AgTlSnCl3F3 [P1] by DFT (r2SCAN) => nearest-neighbor distance averaged over Cl atoms 2.445 Å